Calculated properties

At the PET-OMat-S (machine-learned potential) level, SrCoGe2 (R-3m) shows a volume of the unit cell (hexagonal axes, 12 atoms) of 243.3 Å³.
At the r²SCAN level, B6Ta2Zr (P6/mmm, #191) shows a unit-cell volume of 85.23 Å³, a number of formula units Z of 1 and a volume per atom of 9.470 Å³.
According to HSE, La4PPdSe2 (P2/m, #10) has a conventional cell volume of 224.8 Å³ and a number of formula units Z of 1.
At the r²SCAN level, Au2CaSi2Sr (P-3m1, #164) shows a cell volume V of 140.1 Å³ and a number of formula units Z of 1.
According to r²SCAN, Zr8Co3Cu (C222) has a cell volume V of 441.7 Å³, a number of formula units Z of 2 and a volume per atom of 18.40 Å³.
According to r²SCAN, N7OTi8 (Fm-3m, #225) has a unit cell volume (64 atoms) of 610.6 Å³.
According to SevenNet-l3i5 (machine-learned potential), CrIr5 (P-62m, #189) has a unit cell volume (Z = 1) of 84.81 Å³ and a volume per atom of 14.13 Å³.
According to GGA-PBE, ordered Sn0.25Ge0.75O2 (P2/m, #10) has a unit-cell volume of 125.1 Å³ and a number of atoms in the cell of 12.
At the r²SCAN level, AgO8V3 (P-3m1, #164) shows a unit cell volume (12 atoms) of 162.8 Å³.
According to r²SCAN, ordered Ba0.5Sr0.5PbSe2 (P2/m, #10) has a volume of the conventional unit cell of 254.0 Å³ and a number of atoms in the cell of 8.
At the SevenNet-l3i5 (machine-learned potential) level, MnAs4 (P-1) (remark: doubtful) shows a volume of the unit cell of 195.5 Å³ and a number of atoms in the cell of 10.
According to GGA-PBE, AgLi3 (I4/mmm, #139) has a cell volume V of 136.3 Å³ and a number of formula units Z of 2.
At the r²SCAN level, Cu4Sn2Sr (I4/mcm, #140) shows a cell volume V of 517.4 Å³ and a number of formula units Z of 4.
According to PBE+D3(BJ), ordered CaBr0.5I1.5 (P3m1, #156) has a cell volume of 225.2 Å³, a number of atoms in the cell of 6 and a volume per atom of 37.54 Å³.
At the GGA-PBE level, Fe8ReW3 (P3m1, #156) (remark: doubtful) shows a unit cell volume of 145.3 Å³ and a number of formula units Z of 1.
At the r²SCAN+rVV10 level, Br4Rb2Sn (P4/mmm, #123) shows a volume of the conventional unit cell (Z = 1) of 271.2 Å³.
According to PET-OMat-S (machine-learned potential), In2Al3N2Sb3 (R3m) has a cell volume (hexagonal axes, 30 atoms) of 703.5 Å³ and a volume per atom of 23.45 Å³.
At the GGA-PBEsol level, Nb2V3Al (R-3m) shows a cell volume (hexagonal axes) of 267.7 Å³ and a number of atoms in the cell of 18.
According to PET-OMAD-S (machine-learned potential), Ni2Cu3 (C2/m) has a conventional cell volume of 108.6 Å³ and a number of atoms in the cell of 10.
At the EAM (force field) level, TaTi4W5 (P4/mmm, #123) shows a unit-cell volume (Z = 1) of 166.3 Å³.
According to GGA-PBE, RbNaS (P4/nmm) has a conventional cell volume (6 atoms) of 171.5 Å³.
According to r²SCAN+U, FeH2LiO10P2V (P1, #1) has a unit cell volume (Z = 1) of 175.8 Å³ and a volume per atom of 10.34 Å³.
According to r²SCAN, ordered Mg0.6Zn0.4 (Immm, #71) has a cell volume (10 atoms) of 190.7 Å³ and a volume per atom of 19.07 Å³.
According to r²SCAN, HfTaC2 (P4/mmm) has a volume of the unit cell (4 atoms) of 46.84 Å³ and a volume per atom of 11.71 Å³.